Computed values

HSE06 hybrid DFT predicts that an O vacancy defect (Vac(O)) in BaAl₂P₄O₁₄ (P1̄) (Wyckoff position 2i (0.07, 0.68, 0.26)) (remark: further charges may be stable) has a transition level above valence band (+2/0) of 2.55 eV, a transition level below conduction band (+2/0) of 4.92 eV, a transition level above valence band (0/-2) of 6.78 eV and a transition level below conduction band (0/-2) of 0.69 eV.
r2SCAN meta-GGA gives NiLaSb (I4₁md) a nearest neighbours (Ni–Sb) of 2.51 Å and a nearest neighbours (La–Sb) of 3.32 Å.
TASK gives Sn2Te5 (C2/m) a computed band gap of 0.80 eV.
r2SCAN meta-GGA gives Sc₃S₂ (R3̄m) an elastic constant (C11) of 166 GPa, an elastic constant (C12) of 37.3 GPa, an elastic constant (C13) of 58.1 GPa, an elastic constant (C33) of 159 GPa, an elastic constant (C44) of 44.9 GPa and an elastic constant (C14) of -23.9 GPa.
rev-vdW-DF2 predicts that GeTeS4 (P2/m) has a density of states within about 0.2 eV of the Fermi level of 0.125 states/eV per atom, a shear modulus (Hill average) of 17.96 GPa, a Young's modulus (Hill average) of 45.66 GPa and a Poisson's ratio (Hill average) of 0.271.
r2SCAN meta-GGA gives Mg₇H₄As₆O₂₄ (P1̄) an energy above hull of 0.0 meV/atom, a cohesive energy of 4.58 eV/atom and a density of 3.65 g/cm³.
r2SCAN meta-GGA predicts that Sn₃GaZr₅ (P6₃/mcm) has an interband ε2 (0.5 eV) of 36, an interband ε2 (0.75 eV) of 35, an interband ε2 (1 eV) of 23, an interband ε2 (1.25 eV) of 18, an interband ε2 (1.5 eV) of 18 and an interband ε2 (2 eV) of 19.
r2SCAN meta-GGA gives CaMn4Ga8 (I4/mmm) a net moment of 0.00 μB per atom.
r2SCAN meta-GGA gives Mn₈TaTi₃ (P3m1) a states at the Fermi level per eV per atom of its element (Ti 3d) of 0.52, a states at the Fermi level per eV per atom of its element (Ta 5d) of 0.56 and a states at the Fermi level per eV per atom of its element (Mn 3d) of 0.32.
r²SCAN+U predicts that WTaCa₂O₆ (P2₁/c) has a largest spin moment within a sphere of 1.43 μB and a best other order less best altermagnet of -0.6 meV per magnetic atom.
r²SCAN+rVV10 predicts that As₂Se₂S (C2/m) has a bulk modulus of 25 GPa.
r²SCAN+rVV10 gives CuNa₂Rb₃P₂ (P6₃/mmc) an energy above hull of 18 meV/atom, a cohesive energy of 2.39 eV/atom and a density of 3.03 g/cm³.
r2SCAN meta-GGA predicts that TiSi on BAs(110) has an interface energy of -0.02 J/m².
r2SCAN meta-GGA gives TiCu3 (Pmmn) a mean interband ε2 from 800 to 2500 nm of 32.
r²SCAN+rVV10 gives EuKPS₄ (P2₁/m) an energy of formation of -1.36 eV per atom.
r2SCAN meta-GGA predicts that ZnSbF₅ (Cc) has a bulk modulus of 18 GPa.
r2SCAN meta-GGA gives SnTi₂Hf₃ (Cmmm) a resistivity times mean free path along worst axis of 64.7 ×10⁻¹⁶ Ω m².
r2SCAN meta-GGA gives AlTa₃ (Pm3̄n) (spin-unpolarized) an energy of formation of -0.15 eV per atom. Experimentally, AlTa3 (phase not stated) has a formation enthalpy of -37.2 kJ/mol (298 K, Knudsen effusion mass spectrometry).
r²SCAN+rVV10 gives single-layer PdS₂ on a Cu(100) electrode a unrelaxed work of separation of 1.293 J/m², a spacing of 2.052 Å, a work function of the contact of 4.603 eV and a change of vacuum level on adding the sheet of 0.015 eV.
PET-OMat-S (machine-learned potential) gives Ti2W3CN4 (P3m1) a bulk modulus of 317 GPa.
r2SCAN meta-GGA predicts that Cu4TiTe4 (I-42m) (+1.5% uniaxial strain along [110], other dimensions held) (remark: without LO-TO splitting) has a top optical phonon of 278 cm⁻¹.
r2SCAN meta-GGA predicts that Mo₁₅Ti (Cmmm) has a width of hyperbolic range of 0.00 eV and a mean interband ε2 from 800 to 2500 nm of 33.
HSE06 hybrid DFT gives NiCuAg₂O₄ (P2/m) a sizes of the largest moments within atomic spheres (Ni) of 1.20 μB, a sizes of the largest moments within atomic spheres (Cu) of 1.06 μB and a sizes of the largest moments within atomic spheres (O) of 0.36 μB.
r2SCAN meta-GGA predicts that the (331) surface of Pd₆Y₂B (Fm3̄m) has a work function of 4.30 eV.